Calculations on the complex formed by C on the O site and Nb on the Zr site (C(O)–Nb(Zr)) in monoclinic ZrO₂ (P2₁/c) with DFT-r2SCAN yield a transition level (-1/+3) above Ev of 1.93 eV and a double acceptor level (-2/-1) above Ev of 4.13 eV.
Calculations on S vacancy in C4H7ClN2Na2O4S (Imma) with r²SCAN+rVV10 with HSE06 band edges yield a donor level (0/+1) above Ev of 0.04 eV and a donor level (0/+1) below Ec of 3.81 eV.
Calculations on a vacancy of N next to interstitial H in BN (F-43m) with DFT-r2SCAN (remark: the atom fills the vacancy; v_N–H_i can rearrange into a lower defect) yield a double donor level (+1/+2) above Ev of 2.51 eV.
With r²SCAN with HSE06 band edges, we obtain for Mg on the Al site (Mg(Al)) in Al₁₁O₁₅N (P1) (site 1a at 0.53 0.0 0.48) an acceptor level (-1/0) above Ev of 1.81 eV and an acceptor level (-1/0) below Ec of 4.14 eV.
With DD-RSH-CAM, we obtain for H on the S site (H(S)) in 2H-WS₂ a donor level (0/+1) above Ev of 0.31 eV, a donor level (0/+1) below Ec of 1.31 eV, an acceptor level (-1/0) above Ev of 1.10 eV and an acceptor level (-1/0) below Ec of 0.52 eV.
With DFT-HSE06, we obtain for interstitial vanadium in VGaO₄ (Cmcm) a transition level (+4/+5) above Ev of 0.60 eV, a transition level (+4/+5) below Ec of 4.16 eV, a transition level (+2/+4) above Ev of 1.71 eV and a transition level (+2/+4) below Ec of 3.06 eV.
With PBE0, we obtain for the complex formed by La on the Hf site and Si on the Hf site (La(Hf)–Si(Hf)) in ZrHfO₄ (Pc) (an ordered alloy) (remark: the host may rearrange around La_Hf–Si_Hf(+1); the host may rearrange around La_Hf–Si_Hf(+2)) a double donor level (+1/+2) above Ev of 0.82 eV.
With DFT-HSE06, we obtain for vanadium on the W site in WBi₆O₁₂ (R3̄) a double acceptor level (-2/-1) above Ev of 1.60 eV and a double acceptor level (-2/-1) below Ec of 1.72 eV.
Calculations on a Se vacancy defect (Vac(Se)) in Ga₂CuAgSe₄ (I4̄) with r²SCAN with HSE06 band edges yield a transition level (0/+2) above Ev of 0.19 eV, a transition level (0/+2) below Ec of 1.11 eV, an acceptor level (-1/0) above Ev of 1.19 eV and an acceptor level (-1/0) below Ec of 0.11 eV.
With r²SCAN with HSE06 band edges, we obtain for N on the O site (N(O)) in PtLa₂BaO₅ (P4/mbm) (site 8k at 0.36 0.86 0.25) a donor level (0/+1) above Ev of 1.05 eV, a donor level (0/+1) below Ec of 2.62 eV, an acceptor level (-1/0) above Ev of 1.42 eV and an acceptor level (-1/0) below Ec of 2.25 eV.
With DD-RSH-CAM, we obtain for a N vacancy defect (Vac(N)) in C₈H₁₄ClGaN₆S₂ (P1̄) (site 2i at 0.2 0.93 0.91) (remark: further charges may be stable) a donor level (0/+1) above Ev of 1.16 eV and a donor level (0/+1) below Ec of 2.37 eV.
With r²SCAN+rVV10 with HSE06 band edges, we obtain for N on the O site (N(O)) in Te₂SeO₇ (Pmn2₁) (site 4b at 0.16 0.43 0.24) a triple donor level (+2/+3) above Ev of 0.90 eV and a triple donor level (+2/+3) below Ec of 3.65 eV.